Calculated properties

formula & symmetry & functional & volume [Å³/atom] \\
\hline
F$_3$NaPb & R3c & DFT (r2SCAN) & 15.8 \\